Calculated properties

When SmNiB4 (Cmmm) is calculated with r2SCAN, the density is 6.71 g/cm³, the energy above competing phases is 43 meV/atom and the states at Fermi level is 0.37 per eV per atom.
When V_F in BaSrAg2Te2F2 (#99) is calculated with r²SCAN with HSE06 band edges, the emission width at 300 K (hole capture at charge 0) is 0.37 eV.